Computed values

crystal & symmetry & system & functional & remark & result \\
\hline
Ge2La2Te & R-3m, no. 166 & - & r2SCAN+rVV10 & - & bulk modulus K 63 GPa \\
AlGaN3Sc & I4mm, no. 107 & pressurized to 10 GPa & PET-OMat-S (machine-learned potential) & - & cell volume per atom 9.6 Å^3/atom \\
Ga4Ir3Pt & P4/mmm, no. 123 & - & DFT-r2SCAN & - & intraband plasma frequency 5.96 eV; RMS Fermi velocity 9.62 ×10⁵ m/s; product of resistivity and mean free path 13.9 ×10⁻¹⁶ Ω m²; ω_p,min 5.60 eV; Drude plasma energy (maximum over directions) 6.63 eV; electrical resistivity times electron mean free path (ρ·λ) for transport along the best axis 11.5 ×10⁻¹⁶ Ω m² \\
Ti3C2Cl2/ZrS2 monolayer contact & - & - & r2SCAN+rVV10 with HSE06 band edges & this method failed a lab check: a barrier's change between two contacts, against spectra & E_c − E_F at the interface 0.257 eV; E_F − E_v at the interface 1.729 eV \\
Al3Pt12Sb & P4/mmm, no. 123 & - & DFT-r2SCAN & - & L* (CIELAB colour) 83; a* value 0.00; colour coordinate b* 0.00; chroma C* 0.00 \\
V4WRu & Cmmm & -3% biaxial strain in the (001) plane & HSEsol & - & calculated energy band gap 0.00 eV \\
AlAuCu & Ama2, no. 40 & - & DFT-r2SCAN & - & Cu 3d orbital occupancy per atom 9.8; mean energy of the filled copper 3d states measured from the Fermi level -3.26 eV; Au 5d orbital occupancy per atom 9.6; mean energy of the filled gold 5d states measured from the Fermi level -5.66 eV; Al 3p orbital occupancy per atom 2.6; mean energy of the filled aluminum 3p states measured from the Fermi level -4.47 eV \\
AgGa3Sc2 & Pmm2, no. 25 & - & DFT-r2SCAN & - & G-modulus 56.1 GPa; elastic modulus (E) 140 GPa; Poisson ratio (ν) 0.25; mass per unit volume 6.26 g/cm³; bulk modulus B 89.6 GPa \\
ordered Ga0.75Al0.25As0.5Sb0.5 & R3m, no. 160 & uniaxial [1-100] strain of -1% & DFT-r2SCAN & - & strain energy 0.756 meV per atom; stress along the uniaxial loading direction (positive for tension) -0.955 GPa \\
bismuth antimonide & Imm2, no. 44 & - & r2SCAN+rVV10 & - & Fermi-level DOS including spin-orbit effects 0.04 per eV per atom \\
ordered Fe3Ga0.5Al0.5 & Cmmm, no. 65 & - & DFT-r2SCAN & - & minimum Fe–Al interatomic distance 2.57 Å; smallest iron–iron separation d_min 2.57 Å; minimum Fe–Ga interatomic distance 2.57 Å \\
K3AcSb2O6 & P-3m1 & - & DFT-r2SCAN & - & calculated energy band gap 3.44 eV \\
Ag2CaZn3 & P6/mmm, no. 191 & - & DFT-r2SCAN & - & bulk modulus K 76 GPa \\
AuAlGeSe4 & I-4 & - & DFT-PBEsol & - & frequency of the lowest Γ-point optical mode (negative values denote imaginary frequencies) 36.66 cm-1 \\
KSSeY & R3m, no. 160 & - & DFT-PBEsol & without LO-TO splitting & maximum zone-center phonon frequency (no LO-TO splitting) 255 cm-1 \\
In4Mg5 & I4/mmm, no. 139 & - & DFT-r2SCAN & - & In 5s orbital occupancy per atom 1.5; mean energy of the filled indium 5s states measured from the Fermi level -5.27 eV; In 5p orbital occupancy per atom 2.7; mean energy of the filled indium 5p states measured from the Fermi level -3.05 eV \\
AuTi (100) & P4/mmm, no. 123 & Ti termination above Au & DFT-r2SCAN & - & vacuum work function 3.48 eV \\
Ag10InSn & C2/m, no. 12 & -3% isotropic strain within the (001) plane & PET-OMat-S (machine-learned potential) & - & strain energy 3.625 meV per atom; mean in-plane stress (negative in compression) -1.394 GPa \\
CuGa6Y & P4/mmm, no. 123 & - & DFT-r2SCAN & - & formation energy -0.32 eV/atom \\
a-Al42.86N14.29O42.86 & - & La(Al), ⟨…⟩ over sites & DFT-HSE06 & this method failed its lab check in oxides; a learned potential made the glass; often metastable; the carrier often lies away from the defect & E(0/-) - E_VBM 4.60 eV; E_CBM - E(0/-) -0.03 eV \\
Ag2Au3Mg & Cmmm, no. 65 & - & DFT-r2SCAN & - & cell volume per atom 17.3 Å^3/atom \\
N6Sr5Ti2 & C2/c, no. 15 & Ti(Sr), Wyckoff position 8f (0.16, 0.38, 0.72) & DD-RSH-CAM & further charges may be stable & E(2+/+) - E_VBM 2.17 eV; E_CBM - E(2+/+) 0.91 eV; E(+/0) - E_VBM 2.77 eV \\
CoF6Pd & R-3, no. 148 & - & r2SCAN+U & - & energy above the convex hull 0.0 meV per atom; mass per unit volume 4.80 g/cm³ \\
P63/mmc TaS2(0001) on P63/mmc PdTe(10-10) & - & - & r2SCAN+rVV10 & - & work of separation W_sep 0.437 J/m²; shortest distance across the interface 2.96 Å; contact potential across the interface 1.16 eV \\